Calculations on zinc diffusion via vacancies in ZnBi2O5 in Pbca (ion charge: 2, path: the easiest) with r2SCAN on a learned potential's paths yield a migration barrier of 0.94 eV.
With r²SCAN, we obtain for NZP-type SrZr4P6O24 an averaged Sr self-IFC of 81 N/m, an averaged Zr self-IFC of 402 N/m, an averaged P self-IFC of 1018 N/m and an averaged O self-IFC of 350 N/m.
Calculations on a-In14Sb10Te76 with r2SCAN+rVV10 (remark: a learned potential made the glass; this method failed its lab check; its conductivities tend to be low) yield a thermal conductivity (Allen-Feldman, 300 K) of 0.139 W m-1 K-1 and a thermal diffusivity at room temperature of 0.122 mm²/s.
With HSE06, we obtain for the (010) Co3Cr4P6O24 surface in P-1 (CrO3 termination above P, from the bulk band edges) a surface ionisation energy of 7.55 eV.
With HSE06, we obtain for zirconium replacing scandium in Sc2ZnO4 in Fd-3m (remark: further charges may be stable) a (+/0) donor level above the valence band of 4.85 eV and a donor ionization energy (+/0) of 0.03 eV.
With r2SCAN+DMFT at 600 K with a fixed double counting, we obtain for Fe2CaGe2 in C2/m (double counting: fixed, bands: r2scan, kelvin: 600) a share of the density of states projected onto magnetic ions at the poorer gap edge in dynamical mean-field theory (0 if there is no gap or a wide band sets it) of 0.00 %.
Calculations on magnesium indium sulfide in R-3m with PET-OMat-S+D3(BJ) (machine-learned potential) yield a compression modulus of 40 GPa.
With Slack's formula on r2SCAN+U's elastic constants, we obtain for sodium cuprate(III) in Pnnm a lattice thermal conductivity estimated with the Slack equation at room temperature of 4.5 W m-1 K-1.
With r2SCAN+rVV10, we obtain for the (111) Au2BaTe2 surface in Fmmm a surface energy per unit area of 0.37 J/m^2.
Calculations on ZnIr6Zr5 in Immm with r²SCAN yield a theoretical fundamental gap including spin–orbit effects of 0.00 eV.
With r2SCAN+rVV10, we obtain for PuLaNI2Br in C2/m a b-axis electron effective mass of 17 m_e.
Calculations on TbRu3B2 in P6/mmm with r²SCAN yield a single-crystal elastic constant C11 of 379 GPa, a single-crystal elastic constant C12 of 190 GPa, a single-crystal elastic constant C13 of 147 GPa, a single-crystal elastic constant C33 of 413 GPa and a single-crystal elastic constant C44 of 120 GPa.